At the r²SCAN level, the (012) face of MoTi3B4 (space group Pm, #6) (remark: on the TiMoB2 side of (012), next to Mo) shows a ΔE‡_diss(H2*, r²SCAN) of 0.09 eV and an E_TS for H2 dissociation in r2SCAN of -0.52 eV.
At the r²SCAN level, the (10-10) face of Zr3AlN2 (space group P63/mmc, #194) (remark: on (10−10), next to Zr) shows a ΔE‡_diss(H2*, r²SCAN) of 0.06 eV and an E_TS for H2 dissociation in r2SCAN of -0.22 eV.
At the r²SCAN level, the (11-20) face of InCdAsS (space group R3m, #160) (remark: on (11−20), next to As and In) shows a ΔE‡_diss(H2*, r²SCAN) of 1.09 eV, a kinetic barrier to dissociative adsorption of H2 gas with the r2SCAN meta-GGA of 1.038 eV, a DFT-r2SCAN energy of side-by-side H2 dissociation products of 0.06 eV and an E_TS for H2 dissociation in r2SCAN of 1.04 eV.